Computed values

wurtzite zinc(II) oxide (P6₃mc), vacancy-Cl pair (V_Zn–Cl_O) by HSE06 hybrid DFT -> pairing energy for p-type limit, EF = Ev (energy released on pairing) 0.96 eV, pairing energy for EF = Ev + Eg/2 (energy released on pairing) 1.95 eV, pairing energy for n-type limit, EF = Ec (energy released on pairing) 1.95 eV, pairing energy for neutral defects (energy released on pairing) 3.42 eV